Computed values

1. GeS2 in I-42d, S on Ge's site, in the growth that favours it most: r2SCAN with HSE06 band edges charge-state +2 formation energy (EF at the VB maximum) 0.81 eV, charge-state +1 formation energy (EF at the VB maximum) 1.35 eV, charge-state 0 formation energy (EF at the VB maximum) 2.42 eV, charge-state -1 formation energy (EF at the VB maximum) 4.59 eV, charge-state -2 formation energy (EF at the VB maximum) 7.04 eV
2. Mg2Sn3O8 in P63mc, #186, valence-band holes: r2SCAN with spin–orbit coupling (remark: The holes are so heavy that they may hop rather than move in bands, which the calculation assumes) Seebeck coefficient S at T = 900 K and doping concentration 1e+18 cm⁻³ 885 μV K⁻¹, Seebeck coefficient S at T = 900 K and doping concentration 1e+19 cm⁻³ 687 μV K⁻¹, Seebeck coefficient S at T = 900 K and doping concentration 1e+20 cm⁻³ 489 μV K⁻¹, Seebeck coefficient S at T = 900 K and doping concentration 1e+21 cm⁻³ 291 μV K⁻¹
3. La6Si2AsTe3 in C2/m, #12: r2SCAN+rVV10 real part of the dielectric function at 633 nm 6.9, imaginary dielectric function ε2(633 nm) 5.9
4. Sc4PdPtCu2 in R-3m: r²SCAN B0 116 GPa
5. RaCoP2O7 in P-1, #2: HSE maximum absolute site-projected moment within Co spheres 2.60 Bohr magnetons
6. MgMn5Ti(PO4)6 in P1, #1: r2SCAN+U net spin moment 0.08 Bohr magnetons per atom
7. BaZn2GaGe in I4mm, #107: r²SCAN zz component of the Ba electric-field-gradient tensor in its principal axis system 4.63 ×10²¹ V/m², asymmetry parameter of the electric field gradient at Ba 0.00, Ba quadrupolar coupling magnitude 26.4 MHz, highest Ba NQR frequency 13.2 MHz, zz component of the Zn electric-field-gradient tensor in its principal axis system -2.99 ×10²¹ V/m², asymmetry parameter of the electric field gradient at Zn 0.03
8. CsBaNp2O7 in P4/mmm, #123: r2SCAN shifted to the HSE06 gap n(0) 2.11, optical dielectric constant 4.43, RI at 589 nm 2.37, birefringence in the long-wavelength limit 0.116, optical anisotropy Δn (589 nm) 0.392, direct-transition absorption onset at α = 1 × 10⁴ cm⁻¹ 2.34 eV
9. HfPd6Cu in P4/mmm, #123: r²SCAN absorptive part of the interband relative permittivity at 3 eV 19, absorptive part of the interband relative permittivity at 5 eV 7.1
10. ScPt2Cu in Pmmm, #47: r²SCAN absorption cross section per unit volume of a small sphere in water from 400 to 700 nm 15 μm²/μm³, absorption cross section per unit volume of a small sphere in water from 700 to 1350 nm 4.5 μm²/μm³
11. cubic Laves phase UIr2: r²SCAN 11 component of the elastic stiffness tensor in Voigt notation 313 GPa, 12 component of the elastic stiffness tensor in Voigt notation 163 GPa, 44 component of the elastic stiffness tensor in Voigt notation 121 GPa
12. BaBi2Te4 in Cmcm, #63: r2SCAN+rVV10 mean atoms-in-molecules (AIM) charge on Ba 1.41 e, mean atoms-in-molecules (AIM) charge on Bi 0.87 e, mean atoms-in-molecules (AIM) charge on Te -0.79 e
13. MgTiNi in P4/nmm, #129: r²SCAN ΔEf -0.23 eV atom⁻¹
14. ZnAl2Se3Te in P1, #1, neutral aluminum vacancy (site 2 of 2), simulation box of 35 atoms: HSE mean radial displacement of the defect's first coordination shell (positive outward) -0.154 Å, displacement d_max of the most displaced host atom 1.023 Å
15. Sr2ScAlO5 in Ima2, #46, electron transport: r2SCAN with spin–orbit coupling maximum PF/τ at room temperature 3.0 ×10¹⁰ W/(m K² s), maximum PF/τ at 600 K 8.1 ×10¹⁰ W/(m K² s), maximum PF/τ at 900 K 14 ×10¹⁰ W/(m K² s)
16. C5H4N2O7U in P21/c, #14: r2SCAN+rVV10 modulus of rigidity (G) 14.5 GPa, elastic modulus 38.0 GPa, Poisson ratio 0.31, volumetric mass density 3.67 g cm⁻³, bulk modulus of elasticity 25.7 GPa, universal anisotropy index A^U 6.6